Calculated properties

[r2SCAN] Si3C3H4 (space group Imm2): cell volume V = 652.2 Å³, number of atoms in the cell = 60, volume per atom = 10.87 Å³
[r2SCAN+rVV10] SrHfTe3 (space group C2/m): volume of the conventional unit cell (Z = 4) = 727.6 Å³, volume per atom = 36.38 Å³
[CHGNet 0.3.0 (machine-learned potential)] fluorite-type cobalt disilicide: unit-cell volume = 154.3 Å³, number of formula units Z = 4, volume per atom = 12.86 Å³
[PBEsol] orthorhombic indium(II) sulfide: unit cell volume = 183.7 Å³, number of formula units Z = 4, volume per atom = 22.96 Å³